Calculated properties

1. Y2ScInN4 [Cmmm]: DFT-PBEsol transverse sound velocity vt of the polycrystalline aggregate 4.334 km/s, elastic Debye temperature θD 605.1 K
2. monoclinic Pt2AgAuGa4 [Pm, No. 6]: DFT (r2SCAN) transverse sound velocity vt of the polycrystalline aggregate 1.839 km/s, elastic Debye temperature θD 240.4 K
3. orthorhombic HfGeO4 [P21212, No. 18]: DFT-PBEsol transverse sound velocity vt of the polycrystalline aggregate 3.142 km/s, elastic Debye temperature θD 477.1 K
4. monoclinic Ba2SrTeS2 [Cm, No. 8]: PET-OMat-S (machine-learned potential) transverse sound velocity vt of the polycrystalline aggregate 2.201 km/s, elastic Debye temperature θD 222.2 K
5. Ta5WAs6 [Amm2]: PET-OMAD-S (machine-learned potential) transverse sound velocity vt of the polycrystalline aggregate 2.383 km/s, elastic Debye temperature θD 311.9 K
6. Cd2Hg3SeTe4 [C2]: PET-MAD-S 1.6 (machine-learned potential) transverse sound velocity vt of the polycrystalline aggregate 1.346 km/s, elastic Debye temperature θD 139.1 K
7. Sr4BrCl7 [Pm]: DFT-PBEsol transverse sound velocity vt of the polycrystalline aggregate 1.831 km/s, elastic Debye temperature θD 195.8 K